When NiAlO(AsO4) (space group P-1) is calculated with r²SCAN+U, the conventional cell volume (32 atoms) is 329.6 Å³.
When Sr2TiRuO6 (space group P4/mmm) is calculated with rVV10, the conventional cell volume (Z = 1) is 123.8 Å³.
When Ta5Cr4Mo (space group P4/mmm) is calculated with hybrid DFT (HSE06), the conventional cell volume is 149.5 Å³, the number of atoms in the cell is 10 and the volume per atom is 14.95 Å³.
We ran DFT (r2SCAN) on Sc2Zr3Pb2B8 (space group P-3m1) and found that its conventional cell volume (15 atoms) is 201.0 Å³ and its volume per atom is 13.40 Å³.
When HfCu3Se3S (space group R3m) is calculated with r²SCAN+SOC, the conventional cell volume (hexagonal axes, 24 atoms) is 541.3 Å³.
When Ni2Pd2Si (space group Cmmm) is calculated with DFT (r2SCAN), the conventional cell volume is 133.4 Å³ and the number of atoms in the cell is 10.
When ZnCu2Ag12 (space group Immm) is calculated with DFT (PBEsol), the conventional cell volume (Z = 2) is 474.4 Å³.
We ran DFT (r2SCAN) on Ti5W4Al (space group P4/mmm) and found that its conventional cell volume is 159.6 Å³ and its number of formula units Z is 1.
When PbAt2 (space group R-3m) is calculated with rVV10, the conventional cell volume (hexagonal axes, Z = 6) is 814.3 Å³ and the volume per atom is 45.24 Å³.
We ran DFT (PBEsol) on InP (space group Pa-3) and found that its conventional cell volume is 368.6 Å³, its number of formula units Z is 8 and its volume per atom is 23.04 Å³.
When TaW2N3 (space group P4/mmm) is calculated with WC, the conventional cell volume (6 atoms) is 70.74 Å³.
We ran r²SCAN+rVV10 on NbSe3 (space group P21/m) and found that its conventional cell volume is 522.0 Å³ and its number of atoms in the cell is 24.
We ran DFT (r2SCAN) on Ba2AgC (space group R-3m) and found that its conventional cell volume (hexagonal axes) is 942.2 Å³ and its number of atoms in the cell is 24.
We ran DFT (PBEsol) on TaVAu6 (space group Cmmm) and found that its conventional cell volume is 266.4 Å³ and its number of atoms in the cell is 16.
We ran r²SCAN+D3(BJ) on In3Ga2As5 (space group C2) and found that its conventional cell volume is 513.1 Å³, its number of formula units Z is 2 and its volume per atom is 25.66 Å³.
When In3Ga2As2P3 (space group R3m) is calculated with PET-MAD-S 1.6+D3(BJ) (machine-learned potential), the conventional cell volume (hexagonal axes) is 725.7 Å³ and the number of formula units Z is 3.
We ran SevenNet-0 (machine-learned potential) on MgZnTe2 (space group P4/mmm) and found that its conventional cell volume is 102.0 Å³ and its number of formula units Z is 1.
We ran DFT (r2SCAN) on Yb3Rh3Ga8 (space group Immm) and found that its conventional cell volume is 497.8 Å³ and its number of formula units Z is 2.
We ran r²SCAN+rVV10 on Mn6CN2 (space group Pnnm) and found that its conventional cell volume is 194.4 Å³ and its number of formula units Z is 2.
We ran hybrid DFT (HSE06) on Cs2RbYF6 (space group Fm-3m) and found that its conventional cell volume is 921.2 Å³ and its number of atoms in the cell is 40.
We ran DFT (LDA) on RhCuAl4 (space group I422) and found that its conventional cell volume (12 atoms) is 174.8 Å³.
We ran AM05 on Co2NiSi6 (space group P-3m1) and found that its conventional cell volume (9 atoms) is 113.3 Å³.
We ran DFT (LDA) on LaY2Sn (space group P4/mmm) and found that its conventional cell volume (4 atoms) is 111.0 Å³.
When Mo3Ga2 (space group P4/mbm) is calculated with DFT (PBEsol), the conventional cell volume (10 atoms) is 149.1 Å³.
We ran DFT (r2SCAN) on Ir6Sn5Bi (space group P-62m) and found that its conventional cell volume is 236.9 Å³ and its number of atoms in the cell is 12.
When PdNiCo2Sn4 (space group P-3m1) is calculated with SevenNet-l3i5 (machine-learned potential), the conventional cell volume is 145.2 Å³, the number of formula units Z is 1 and the volume per atom is 18.15 Å³.
We ran MACE-MPA-0 (machine-learned potential) on Ca2Cu2CoO2S2 (space group I4/mmm) (remark: doubtful: it relaxed to a cell whose proportions differ from the given one's by over 8%) and found that its conventional cell volume (Z = 2) is 261.9 Å³.
When Cs2KAlCl6 (space group Fm-3m) is calculated with PET-OMat-S (machine-learned potential), the conventional cell volume (Z = 4) is 1260 Å³ and the volume per atom is 31.50 Å³.
When Sc3InGa2N6 (space group Amm2) is calculated with DFT (r2SCAN), the conventional cell volume (Z = 2) is 266.2 Å³.
We ran DFT (PBE) on Y4HfZrO10 (space group Amm2) and found that its conventional cell volume is 504.4 Å³ and its number of atoms in the cell is 32.
When Ir2Co3Si10 (space group R-3m) is calculated with DFT (r2SCAN), the conventional cell volume (hexagonal axes) is 610.8 Å³ and the number of atoms in the cell is 45.
We ran PBEsol+D3(BJ) on InTe (space group P63/mmc) and found that its conventional cell volume (Z = 4) is 264.7 Å³.